DFT results

At the r²SCAN level, In6S7 [P21/m] (-1.5% biaxial strain in the (010) plane) shows a longest In–X distance (X = first-shell neighbor) of 3.064 Å and a strain perpendicular to the (010) plane of 0.993 %.